Simulation summary

According to r2SCAN meta-GGA, VAgTeO5 [P21/c, monoclinic] has an electron effective mass for density of states calculations of 7.8 m_0, a NC (300 K) of 5.5e+20 cm⁻³, a spacing of the two lowest CBs of 0.00 eV, a hole effective mass of 3.3 m_0, an effective hole mass for density of states calculations of 3.8 m_0 and an effective DOS Nv (T = 300 K) of 1.8e+20 cm⁻³.

According to r2SCAN meta-GGA, Be2Pr2GeO7 [P-421m, tetragonal] has an electron effective mass for density of states calculations of 0.54 m_0, a NC (300 K) of 9.9e+18 cm⁻³, a spacing of the two lowest CBs of 0.53 eV, a hole effective mass of 7.9 m_0, an effective hole mass for density of states calculations of 5.5 m_0 and an effective DOS Nv (T = 300 K) of 3.2e+20 cm⁻³.

According to r2SCAN meta-GGA, K2TbIO6 [Fm-3m] has an electron effective mass for density of states calculations of 1.1 m_0, a NC (300 K) of 2.8e+19 cm⁻³, a spacing of the two lowest CBs of 3.38 eV, a hole effective mass of 2.6 m_0, an effective hole mass for density of states calculations of 9.5 m_0 and an effective DOS Nv (T = 300 K) of 7.3e+20 cm⁻³.

At the r²SCAN+rVV10 level, RuCaCl6 [C2/m, monoclinic] shows an electron effective mass for density of states calculations of 16 m_0, a NC (300 K) of 1.6e+21 cm⁻³, a separation between the lowest conduction band and the next one of the same spin of 0.00 eV, a hole effective mass of 5.3 m_0, an effective hole mass for density of states calculations of 7.5 m_0 and an effective DOS Nv (T = 300 K) of 5.2e+20 cm⁻³.

At the r²SCAN+U level, cobalt(II) metaphosphate [C2/c, monoclinic] shows an electron effective mass for density of states calculations of 13 m_0, a NC (300 K) of 1.1e+21 cm⁻³, a separation between the lowest conduction band and the next one of the same spin of 0.07 eV, an E_CBM(opposite spin) − E_CBM of 0.11 eV, an effective hole mass for density of states calculations of 12 m_0 and an effective DOS Nv (T = 300 K) of 1.1e+21 cm⁻³.

According to r²SCAN+rVV10, Pb4PoS3 [Amm2, orthorhombic] has an electron effective mass for density of states calculations of 0.22 m_0, a NC (300 K) of 2.5e+18 cm⁻³, a spacing of the two lowest CBs of 0.15 eV, a hole effective mass of 0.18 m_0, an effective hole mass for density of states calculations of 0.29 m_0 and an effective DOS Nv (T = 300 K) of 4e+18 cm⁻³.

According to r²SCAN+rVV10, C16H13F6N5O [P1, triclinic] has an electron effective mass for density of states calculations of 3.0 m_0, a NC (300 K) of 1.3e+20 cm⁻³, a spacing of the two lowest CBs of 0.16 eV, a hole effective mass of 3.2 m_0, an effective hole mass for density of states calculations of 3.5 m_0 and an effective DOS Nv (T = 300 K) of 1.7e+20 cm⁻³.

According to r²SCAN+rVV10, C18H20Cl6N2Si2 [P-1, triclinic] has an electron effective mass for density of states calculations of 3.4 m_0, a NC (300 K) of 1.6e+20 cm⁻³, a spacing of the two lowest CBs of 0.12 eV, an effective hole mass for density of states calculations of 17 m_0, an effective DOS Nv (T = 300 K) of 1.8e+21 cm⁻³ and an energy offset between the first and second valence bands of 1.06 eV.

At the r2SCAN meta-GGA level, Ca3Cs2F8 [C2/m, monoclinic] shows an electron effective mass for density of states calculations of 0.60 m_0, a NC (300 K) of 1.2e+19 cm⁻³, a spacing of the two lowest CBs of 1.72 eV, a hole effective mass of 9.3 m_0, an effective hole mass for density of states calculations of 11 m_0 and an effective DOS Nv (T = 300 K) of 9.4e+20 cm⁻³.

According to r²SCAN+rVV10, BaTlTeBr [R-3m, rhombohedral] has an electron effective mass for density of states calculations of 2.8 m_0, a NC (300 K) of 1.2e+20 cm⁻³, a spacing of the two lowest CBs of 0.71 eV, a hole effective mass of 3.4 m_0, an effective hole mass for density of states calculations of 6.1 m_0 and an effective DOS Nv (T = 300 K) of 3.8e+20 cm⁻³.

At the r2SCAN meta-GGA level, Na3Y(CO3)3 [Ama2] shows an electron effective mass for density of states calculations of 0.93 m_0, a NC (300 K) of 2.3e+19 cm⁻³, a spacing of the two lowest CBs of 0.19 eV, a hole effective mass of 3.6 m_0, an effective hole mass for density of states calculations of 3.7 m_0 and an effective DOS Nv (T = 300 K) of 1.8e+20 cm⁻³.

At the r²SCAN+rVV10 level, LuTlS2 [P63/mmc, hexagonal] shows an electron effective mass for density of states calculations of 0.67 m_0, a NC (300 K) of 1.4e+19 cm⁻³, a spacing of the two lowest CBs of 0.50 eV, a hole effective mass of 0.37 m_0, an effective hole mass for density of states calculations of 0.43 m_0 and an effective DOS Nv (T = 300 K) of 7.1e+18 cm⁻³.

According to r2SCAN meta-GGA, U3PaNa4N8 [R-3m, rhombohedral] has an electron effective mass for density of states calculations of 4.8 m_0, a NC (300 K) of 2.6e+20 cm⁻³, a separation between the lowest conduction band and the next one of the same spin of 0.00 eV, an E_CBM(opposite spin) − E_CBM of 0.17 eV, a hole effective mass of 9.2 m_0 and an effective hole mass for density of states calculations of 6.4 m_0.

According to r²SCAN+U+rVV10, MoK2Br4Cl2 [C2/m, monoclinic] has an electron effective mass for density of states calculations of 3.9 m_0, a NC (300 K) of 2e+20 cm⁻³, a separation between the lowest conduction band and the next one of the same spin of 1.28 eV, a hole effective mass of 2.8 m_0, an effective hole mass for density of states calculations of 2.6 m_0 and an effective DOS Nv (T = 300 K) of 1e+20 cm⁻³.

According to r2SCAN meta-GGA, LiNpS2 [I41/amd] has an electron effective mass for density of states calculations of 0.81 m_0, a NC (300 K) of 1.8e+19 cm⁻³, a separation between the lowest conduction band and the next one of the same spin of 0.00 eV, an E_CBM(opposite spin) − E_CBM of 0.52 eV, a hole effective mass of 1.6 m_0 and an effective hole mass for density of states calculations of 1.1 m_0.

At the r2SCAN meta-GGA level, HfInNaF6 [P-31c, trigonal] shows an electron effective mass for density of states calculations of 0.77 m_0, a NC (300 K) of 1.7e+19 cm⁻³, a spacing of the two lowest CBs of 0.93 eV, a hole effective mass of 3.3 m_0, an effective hole mass for density of states calculations of 4.1 m_0 and an effective DOS Nv (T = 300 K) of 2.1e+20 cm⁻³.

At the r²SCAN+rVV10 level, germanous oxide [I4/m, tetragonal] shows an electron effective mass for density of states calculations of 3.3 m_0, a NC (300 K) of 1.5e+20 cm⁻³, a spacing of the two lowest CBs of 0.51 eV, a hole effective mass of 1.0 m_0, an effective hole mass for density of states calculations of 1.7 m_0 and an effective DOS Nv (T = 300 K) of 5.5e+19 cm⁻³.

According to r²SCAN+rVV10, PdTlPS4 [I4/mcm, tetragonal] has an electron effective mass for density of states calculations of 1.6 m_0, a NC (300 K) of 4.9e+19 cm⁻³, a spacing of the two lowest CBs of 0.00 eV, a hole effective mass of 0.68 m_0, an effective hole mass for density of states calculations of 0.72 m_0 and an effective DOS Nv (T = 300 K) of 1.5e+19 cm⁻³.

At the r²SCAN+rVV10 level, C12H20N4O12P4 [P-1, triclinic] shows an electron effective mass for density of states calculations of 10 m_0, a NC (300 K) of 8e+20 cm⁻³, a spacing of the two lowest CBs of 0.09 eV, a hole effective mass of 24 m_0, an effective hole mass for density of states calculations of 16 m_0 and an effective DOS Nv (T = 300 K) of 1.6e+21 cm⁻³.

According to r²SCAN+rVV10, PdCaCl6 [P-31c, trigonal] has an electron effective mass for density of states calculations of 14 m_0, a NC (300 K) of 1.3e+21 cm⁻³, a spacing of the two lowest CBs of 0.00 eV, a hole effective mass of 9.5 m_0, an effective hole mass for density of states calculations of 14 m_0 and an effective DOS Nv (T = 300 K) of 1.4e+21 cm⁻³.

According to r²SCAN+U, Mn2Ti3Nb(PO4)6 [R3] has an electron effective mass for density of states calculations of 18 m_0, a NC (300 K) of 2e+21 cm⁻³, a separation between the lowest conduction band and the next one of the same spin of 0.18 eV, a hole effective mass of 21 m_0, an effective hole mass for density of states calculations of 9.1 m_0 and an effective DOS Nv (T = 300 K) of 6.9e+20 cm⁻³.

At the r²SCAN+rVV10 level, C33H33Fe3MoO3P3 [R3, rhombohedral] shows an electron effective mass for density of states calculations of 5.0 m_0, a NC (300 K) of 2.8e+20 cm⁻³, a spacing of the two lowest CBs of 0.00 eV, an effective hole mass for density of states calculations of 40 m_0, an effective DOS Nv (T = 300 K) of 6.4e+21 cm⁻³ and an energy offset between the first and second valence bands of 0.00 eV.

At the r2SCAN meta-GGA level, GdHoCu2O4 [P-3m1] shows an electron effective mass for density of states calculations of 2.3 m_0, a NC (300 K) of 9e+19 cm⁻³, a separation between the lowest conduction band and the next one of the same spin of 0.04 eV, a hole effective mass of 3.9 m_0, an effective hole mass for density of states calculations of 14 m_0 and an effective DOS Nv (T = 300 K) of 1.3e+21 cm⁻³.

At the r2SCAN meta-GGA level, TlBa2Cu2CmO7 [Pmm2] shows an electron effective mass for density of states calculations of 2.6 m_0, a NC (300 K) of 1e+20 cm⁻³, a separation between the lowest conduction band and the next one of the same spin of 0.00 eV, a hole effective mass of 3.9 m_0, an effective hole mass for density of states calculations of 4.4 m_0 and an effective DOS Nv (T = 300 K) of 2.3e+20 cm⁻³.

According to r²SCAN+rVV10, SnIn4Se8 [R3m, rhombohedral] has an electron effective mass for density of states calculations of 0.080 m_0, a NC (300 K) of 5.7e+17 cm⁻³, a spacing of the two lowest CBs of 0.65 eV, a hole effective mass of 1.3 m_0, an effective hole mass for density of states calculations of 7.6 m_0 and an effective DOS Nv (T = 300 K) of 5.3e+20 cm⁻³.

According to r²SCAN+U, CrCsF4 [P-62m, hexagonal] has an electron effective mass for density of states calculations of 4.2 m_0, a NC (300 K) of 2.1e+20 cm⁻³, a separation between the lowest conduction band and the next one of the same spin of 0.08 eV, an effective hole mass for density of states calculations of 22 m_0, an effective DOS Nv (T = 300 K) of 2.6e+21 cm⁻³ and a spacing between the uppermost valence band and the next one of like spin of 0.09 eV.

At the r²SCAN+rVV10 level, C12H16N2O5 [P-1, triclinic] shows an electron effective mass for density of states calculations of 4.8 m_0, a NC (300 K) of 2.6e+20 cm⁻³, a spacing of the two lowest CBs of 0.00 eV, a hole effective mass of 30 m_0, an effective hole mass for density of states calculations of 13 m_0 and an effective DOS Nv (T = 300 K) of 1.2e+21 cm⁻³.

At the r2SCAN meta-GGA level, IrLi6CsO6 [R-3m, rhombohedral] shows an electron effective mass for density of states calculations of 13 m_0, a NC (300 K) of 1.2e+21 cm⁻³, a separation between the lowest conduction band and the next one of the same spin of 0.02 eV, a hole effective mass of 11 m_0, an effective hole mass for density of states calculations of 12 m_0 and an effective DOS Nv (T = 300 K) of 9.9e+20 cm⁻³.

At the r²SCAN+rVV10 level, ZrHgTl2Cl6 [R3, rhombohedral] shows an electron effective mass for density of states calculations of 10 m_0, a NC (300 K) of 8.4e+20 cm⁻³, a spacing of the two lowest CBs of 0.00 eV, a hole effective mass of 7.6 m_0, an effective hole mass for density of states calculations of 7.6 m_0 and an effective DOS Nv (T = 300 K) of 5.3e+20 cm⁻³.

At the r2SCAN meta-GGA level, CaPa(PO4)2 [P-1] shows an electron effective mass for density of states calculations of 14 m_0, a NC (300 K) of 1.4e+21 cm⁻³, a separation between the lowest conduction band and the next one of the same spin of 0.01 eV, an E_CBM(opposite spin) − E_CBM of 0.59 eV, an effective hole mass for density of states calculations of 15 m_0 and an effective DOS Nv (T = 300 K) of 1.4e+21 cm⁻³.

At the r2SCAN meta-GGA level, RhPbKO4 [Imma, orthorhombic] shows an electron effective mass for density of states calculations of 0.59 m_0, a NC (300 K) of 1.1e+19 cm⁻³, a spacing of the two lowest CBs of 0.67 eV, a hole effective mass of 2.2 m_0, an effective hole mass for density of states calculations of 9.4 m_0 and an effective DOS Nv (T = 300 K) of 7.3e+20 cm⁻³.

At the r²SCAN+rVV10 level, C12H13NO3 [P21, monoclinic] shows an electron effective mass for density of states calculations of 9.6 m_0, a NC (300 K) of 7.5e+20 cm⁻³, a spacing of the two lowest CBs of 0.00 eV, a hole effective mass of 3.0 m_0, an effective hole mass for density of states calculations of 11 m_0 and an effective DOS Nv (T = 300 K) of 8.8e+20 cm⁻³.